Within r2SCAN+rVV10, Pt3GaO8 [R-3m] is found to have a vibrational contribution to the entropy at 50 K of 19 J/(mol K), a vibrational contribution to the entropy at 100 K of 55 J/(mol K), a vibrational contribution to the entropy at 200 K of 134 J/(mol K), a vibrational contribution to the entropy at 298 K of 210 J/(mol K), a vibrational contribution to the entropy at 600 K of 384 J/(mol K) and a vibrational contribution to the entropy at 1000 K of 529 J/(mol K).
LiInRh4O8 [F-43m] was studied in r²SCAN, where its vibrational contribution to the entropy at 50 K equals 11 J/(mol K), its vibrational contribution to the entropy at 100 K equals 46 J/(mol K), its vibrational contribution to the entropy at 200 K equals 140 J/(mol K), its vibrational contribution to the entropy at 298 K equals 230 J/(mol K), its vibrational contribution to the entropy at 600 K equals 437 J/(mol K) and its vibrational contribution to the entropy at 1000 K equals 606 J/(mol K).